Calculated properties

Crystal; Symmetry; Case; Method; Result; observed
BaIrO6Rh; P312, no. 149; -; PBEsol+DMFT; electronic specific heat coefficient 8.307 mJ/(mol K²); -
Ba2HfO4; I4/mmm, no. 139; -; r²SCAN, harmonic; "r2SCAN first phonon gap ω_top/ω_bottom (no gap = 1) 1; zero-point energy (r2SCAN) 46.9 meV per atom; vib. entropy (298 K, r2SCAN) 196.7 J/(mol K)"; -
Bi3Te2S2; C2/m; -; r²SCAN+rVV10; "energy above hull (E_hull) 146 meV per atom; cohesive energy 2.89 eV atom⁻¹; total density of states (TDOS) at E_F 0.44 per eV per atom; bare Sommerfeld coefficient 7.21 mJ/(mol K²); mass density 6.99 g/cm^3; formation energy with SOC -0.141 eV atom⁻¹"; -
Cu3InO6; Cmmm, no. 65; -; DFT (r2SCAN); "S_vib(50 K) 9 J/(mol K); S_vib(100 K) 38 J/(mol K); S_vib(200 K) 112 J/(mol K); S_vib(298 K) 180 J/(mol K); S_vib(600 K) 329 J/(mol K); S_vib(1000 K) 450 J/(mol K)"; -
AuIr3Ni; P2/m, no. 10; 1 + 1 superlattice; PBEsol+DMFT; electronic specific heat coefficient 19.180 mJ/(mol K²); -
Ni3Sb2; Ibam; on the lattice of Pd3Sb2; PBEsol+DMFT; electronic specific heat coefficient 11.025 mJ/(mol K²); -
AlVW; P3m1, no. 156; -; PBEsol+DMFT; electronic specific heat coefficient 2.835 mJ/(mol K²); -
Cs2Mo3O10; C2/c, no. 15; -; DFT (r2SCAN); "constant-volume heat capacity (Cv, 50 K) 98 J/(mol K); constant-volume heat capacity (Cv, 100 K) 162 J/(mol K); constant-volume heat capacity (Cv, 200 K) 240 J/(mol K); constant-volume heat capacity (Cv, 298 K) 284 J/(mol K); constant-volume heat capacity (Cv, 600 K) 342 J/(mol K); constant-volume heat capacity (Cv, 1000 K) 362 J/(mol K)"; -
PtSi2; Fm-3m, no. 225; -; DFT-PBEsol; "average linear thermal expansion coefficient at 300 K 8.233 ppm/K; thermodynamic Grüneisen parameter γ_th at 300 K 1.775; isobaric heat capacity at 300 K 67.83 J/(mol K); standard entropy at 298.15 K 80.52 J/(mol K)"; -
Tm3Au3Sb4; I-43d; -; DFT (r2SCAN); "S_vib(50 K) 81 J/(mol K); S_vib(100 K) 201 J/(mol K); S_vib(200 K) 357 J/(mol K); S_vib(298 K) 453 J/(mol K); S_vib(600 K) 625 J/(mol K); S_vib(1000 K) 752 J/(mol K)"; -
Al3LaPd2; P6/mmm, no. 191; -; DFT (r2SCAN); "softest optical mode frequency at q = 0 (negative if unstable) 113.4 cm-1; average linear thermal expansion coefficient at 300 K 12.09 ppm/K; thermodynamic Grüneisen parameter γ_th at 300 K 1.942; isobaric heat capacity at 300 K 144.30 J/(mol K); standard entropy at 298.15 K 199.80 J/(mol K)"; -
Ca2Cu2InPt5; P4/mbm, no. 127; -; DFT (r2SCAN); "energy above hull (E_hull) 38 meV per atom; cohesive energy 4.98 eV atom⁻¹; total density of states (TDOS) at E_F 0.39 per eV per atom; bare Sommerfeld coefficient 9.1 mJ/(mol K²); mass density 12.59 g/cm^3; formation energy with SOC -0.669 eV atom⁻¹"; -
Ga2O5Pd; C2/m, no. 12; -; PET-MAD, harmonic, on a structure that the potential relaxed and DFT didn't; "upper edge divided by lower edge of the lowest-frequency gap in the phonon spectrum computed with a machine-learning force field (1 without a gap) 1.01; zero-point energy from a machine-learned potential 72.3 meV per atom; vibrational entropy at 298 K from a machine-learning potential 138.4 J/(mol K)"; -
FeB-type lanthanum monosilicide (LaSi); -; -; DFT (r2SCAN); "heat capacity at constant pressure (T = 300 K) 48.4 J/(mol K); mass-specific heat capacity at 300 K 0.289 kJ/(kg K); electronic specific heat C_el 0.8 J/(mol K)"; -
IrSi2Ti2; P4/mbm, no. 127; -; PBEsol+DMFT; electronic specific heat coefficient 9.430 mJ/(mol K²); -
Sc2Nb2AlC3; P63/mmc; element: Al; r²SCAN, harmonic; "r2SCAN first phonon gap ω_top/ω_bottom (no gap = 1) 1.46; zero-point energy (r2SCAN) 65.5 meV per atom; vib. entropy (298 K, r2SCAN) 152.8 J/(mol K); r2SCAN Al-projected mean phonon frequency ⟨ω⟩ 160 cm-1; average force constant of the Al atoms from the r2SCAN meta-GGA 49 N/m; 1D u_rms(Al) at 0 K (r2SCAN) 0.0693 Å"; -
Al4NiRh2; R-3m, no. 166; -; DFT (r2SCAN); "energy above hull (E_hull) 50 meV per atom; cohesive energy 5.14 eV atom⁻¹; total density of states (TDOS) at E_F 0.26 per eV per atom; bare Sommerfeld coefficient 4.34 mJ/(mol K²); mass density 6.25 g/cm^3"; -
CuMgSe4Zn2; I-42m, no. 121; +1% uniaxial strain along [100]; PBEsol+DMFT; electronic specific heat coefficient 9.952 mJ/(mol K²); -
defect chalcopyrite zinc gallium telluride (ZnGa2Te4); -; -; r²SCAN+rVV10, harmonic, at constant volume; C_V(298 K) from r2SCAN harmonic phonons 168.0 J/(mol K); ZnGa2Te4 (phase not stated): heat capacity 174.8 J/(mol K) (300 K, smoothed values)
Nb2W5; R-3m, no. 166; -; PBEsol+DMFT; electronic specific heat coefficient 7.168 mJ/(mol K²); -
Mo2RhV5; I4/mmm, no. 139; -; DFT (r2SCAN); "energy above hull (E_hull) 10 meV per atom; cohesive energy 5.25 eV atom⁻¹; total density of states (TDOS) at E_F 0.54 per eV per atom; bare Sommerfeld coefficient 10.16 mJ/(mol K²); mass density 8.29 g/cm^3"; -
Nd2Co2Al; Immm; -; PBEsol+DMFT; electronic specific heat coefficient 10.885 mJ/(mol K²); -
ordered Hf0.5Ti0.5TaGe; I4mm, no. 107; -; PBEsol+DMFT; electronic specific heat coefficient 3.390 mJ/(mol K²); -
NbPd8V3; C2/m, no. 12; -; PBEsol+DMFT; electronic specific heat coefficient 29.65 mJ/(mol K²); -